GGA-PBEsol predicts that FeRu6Zn in P4/mmm has an electronic DOS in a window of about ±0.2 eV centered on the Fermi energy of 1.194 states/eV per atom.